{"compound": "RhMn4S8", "space_group": "C2/m", "system": "start: HSE06", "method": "G0W0@HSE06", "splitting of the conduction edge between the spins by G0W0 from HSE06 [eV]": 0.00, "splitting of the valence edge between the spins by G0W0 from HSE06 [eV]": 0.00}